First-principles data

## Ga4PdRu3 (Pmmm)
r2SCAN results
calculated band gap: 0.00 eV

## SnY6Sb2Te3 (C2/m)
r2SCAN+rVV10 results
unscreened plasma energy of free electrons: 3.87 eV
least unscreened plasma energy over polarisations: 3.75 eV
lowest plasmon: 15.38 eV
sunlight absorbed by an opaque piece: 62 %
daylight through a 10 nm film: 43 %
width of hyperbolic range: 0.00 eV

## C22H18F4I2N2S2 (P-1)
r2SCAN+rVV10 results
field gradient Vzz (N): -5.42 ×10²¹ V/m²
field gradient's asymmetry (N): 0.41
quadrupole coupling size (N): 2.68 MHz
highest NQR line (N): 2.28 MHz
field gradient Vzz (S): -18.1 ×10²¹ V/m²
field gradient's asymmetry (S): 0.97

## Co2WNb2Ti (I4mm), -1.5% equibiaxial strain in (001)
HISS results
calculated band gap: 0.00 eV

## Nb4C3O2 (R-3m)
PBEsol with the coupling to phonons results
Sommerfeld coefficient γ: 15.73 mJ/(mol K²)

## SrHf0.25Ge0.75O3/K0.5Na0.5NbO3 on SrTiO3(001)
a dielectric-dependent hybrid + spin-orbit coupling results
hole barrier from the first layer into the second: -0.013 eV
calculated first layer's gap: 4.566 eV
calculated second layer's gap: 3.110 eV

## GaFeNb4 (P4/mcc)
r2SCAN + spin-orbit coupling results
orbital moments (spins along c, Nb): -0.003 μB
orbital moments (spins along c, Fe): 0.056 μB
orbital moments (spins along a, Nb): 0.002 μB

## PtNiW (Imm2)
r2SCAN results
absorption of a small sphere in water (400 to 700 nm): 8.6 μm²/μm³
absorption of a small sphere in water (700 to 1350 nm): 3.5 μm²/μm³

## SrSbAsO6 (P312), evaluated at temperature T = 600 K
r2SCAN results
median speed (heat carriers along the worst direction): 1.8 km/s
median lifetime (heat carriers along the worst direction): 6.2 ps

## Ni4Zr2HfAs4 (Pm)
r2SCAN results
remark: metallic, and in good metals electrons carry most of the heat
bulk over shear modulus: 2.14
longitudinal sound speed: 5.30 km/s
transverse sound speed: 2.84 km/s
mean sound speed: 3.18 km/s
Debye temperature: 375 K
minimum lattice thermal conductivity: 0.96 W/(m K)

## In2S2Se, Sb incorporated on the Se sublattice (Sb_Se) in a sheet, 25% Sb doping
PBEsol+D3(BJ) results
remark: doubtful
work function: 5.93 eV

## InB3N4 (P3m1), neutral vacant N site (Vac_N) (site 1 of 4), supercell size: 32 atoms, reference: pure elements
PBEsol results
formation energy: -1.99 eV

## CrFe2Ir (I-4m2)
r2SCAN results
site moments (Cr): -2.80 μB
site moments (Ir): 0.43 μB

## tetragonal BaCu2O2(100) on orthorhombic Ag2SO4(001)
r2SCAN+rVV10 with HSE06 band edges results
valence offset (film less substrate): 0.749 eV
conduction offset (film less substrate): 0.171 eV

## Ta2Fe3S8 (Pbam)
r2SCAN results
plasma frequency: 1.27 eV
rms Fermi velocity: 2.93 ×10⁵ m/s
resistivity times mean free path: 94.4 ×10⁻¹⁶ Ω m²
lowest plasma frequency: 0.30 eV
highest plasma frequency: 2.15 eV
resistivity times mean free path along best axis: 34.4 ×10⁻¹⁶ Ω m²

## MoVSSe3 (P3m1)
rVV10 results
volume: 20.4 Å³ per atom

## K3HSe2O8 (tripotassium hydrogen diselenate) (C2/c), hole transport
r2SCAN + spin-orbit coupling results
remark: The holes are so heavy that they may hop rather than move in bands, which the calculation assumes
Seebeck coefficient at 600 K (doping 1e+18 per cm³): 781 μV/K
Seebeck coefficient at 600 K (doping 1e+19 per cm³): 582 μV/K
Seebeck coefficient at 600 K (doping 1e+20 per cm³): 384 μV/K
Seebeck coefficient at 600 K (doping 1e+21 per cm³): 192 μV/K

## kesterite-type Cu2ZnGeTe4(001) on cubic CrN(100)
r2SCAN+rVV10 results
work of separation: 1.18 J/m²
shortest distance across: 1.98 Å
interface dipole: 1.18 eV

## SbAsTe3 (C2/m)
r2SCAN+rVV10 results
remark: without LO-TO splitting
highest zone-center phonon: 193 cm⁻¹

## C20H24N2O6S2 (P-1)
r2SCAN+rVV10 results
field gradient Vzz (N): -8.22 ×10²¹ V/m²
field gradient's asymmetry (N): 0.46
quadrupole coupling size (N): 4.06 MHz
highest NQR line (N): 3.51 MHz
field gradient Vzz (S): 5.96 ×10²¹ V/m²
field gradient's asymmetry (S): 0.33

## SnGe2SiSe8 (P-4), -0.5% equibiaxial strain in (100)
WC results
calculated smallest direct gap: 1.720 eV

## WSbO5 (C2/c)
r2SCAN+rVV10 results
formation energy: -1.95 eV per atom

## beryl (Be3Al2Si6O18)
r2SCAN results
isotropic shear modulus: 79.4 GPa
isotropic Young's modulus: 209 GPa
isotropic Poisson's ratio: 0.313
elastic constant C11: 314 GPa
elastic constant C12: 133 GPa
elastic constant C13: 122 GPa
lab value: shear modulus = 78.76 GPa (beryl, single crystal, 298 K, sample of density 2.724 g/cm3, Hill average from single-crystal elastic constants, ultrasonic pulse), Poisson's ratio = 0.309 (beryl, single crystal, 298 K, sample of density 2.698 g/cm3, Hill average from single-crystal elastic constants, ultrasonic pulse), C11 = 280 GPa (beryl, single crystal, adiabatic), C12 = 128.9 GPa (hexagonal, single crystal, 298 K), C13 = 114.5 GPa (beryl, single crystal, 298 K)

## Sc2SnSe4 (C2/m)
PET-OMAD-S (machine-learned potential) results
remark: without LO-TO splitting
highest zone-center phonon: 275 cm⁻¹